Computed values

Compound	Space group	Functional	Remark	Result
EuPO4	P21/c	optB88-vdW	-	magnetic moment 6.0 μB per formula unit
CuSe	P-3m1	r²SCAN	-	magnetic moment 0.00 μB per formula unit
YbAuAl	Pnma	r²SCAN	-	net magnetic moment 0.00 μB/formula unit
CaZrN<sub>2</sub>	I4<sub>1</sub>/amd	r²SCAN	-	magnetic moment 0.00 μB/formula unit
NaYbP<sub>2</sub>S<sub>6</sub>	P-1	r2SCANh	-	net moment per formula unit 1.0 μB
BiPd3O4	Pm-3n	r2SCAN+rVV10	-	total magnetic moment 0.00 μB/formula unit
Bi<sub>2</sub>MgTe<sub>4</sub>	R-3m	r²SCAN	-	magnetic moment 0.00 μB/formula unit
Mg<sub>2</sub>Sn<sub>2</sub>AsP<sub>3</sub>	C2	r2SCAN+rVV10	-	total spin moment per formula unit 0.00 μB
GdCu2Ge2	I4/mmm	r²SCAN	-	net magnetic moment 0.00 μB per formula unit
PdZrTe2	P3m1	r²SCAN	-	total spin moment 0.00 μB per formula unit
TiNbO<sub>4</sub>	I-4m2	WC	-	total spin moment 0.66 μB per formula unit
La<sub>2</sub>MnO<sub>4</sub>	I4/mmm	DFT-LDA	not the ground state	total magnetic moment per formula unit 4.08 μB
Ca3IrO6	Fm-3m	MN15-L	another spin order may be lower	magnetic moment 3.0 μB per formula unit
AgMnBr4	P21/c, monoclinic	r2SCAN+rVV10	-	total spin moment 0.00 μB per formula unit
Cr6GaGe	Pm-3	r²SCAN	-	magnetic moment per formula unit 0.00 μB
LiCaP<sub>7</sub>	Pna2<sub>1</sub>	r2SCANh	-	net moment per formula unit 0.00 μB
Zn<sub>3</sub>Ge<sub>3</sub>N<sub>4</sub>	Pc	r²SCAN	-	total spin moment 0.00 μB per formula unit
K2Na2GaVN4	P21/c	r²SCAN	-	magnetic moment 0.00 μB/formula unit
Fe<sub>6</sub>ZnGa	P4/mmm	r²SCAN	-	magnetic moment 15.09 μB/formula unit
B<sub>2</sub>Te<sub>2</sub>O<sub>9</sub>	P2/c	HSE	-	magnetic moment 0.00 μB per formula unit
MnSn	P4/mmm	r²SCAN	-	total spin moment per formula unit 0.00 μB
BaMnPtO<sub>6</sub>	P312	HSE	other calculations of this phase find no net moment	total magnetic moment 1.00 μB per formula unit
Ni<sub>5</sub>Cu<sub>3</sub>	R-3m	WC	doubtful	magnetic moment per formula unit 1.69 μB
KBaPdF<sub>6</sub>	Cm	r²SCAN	-	magnetic moment 0.00 μB per formula unit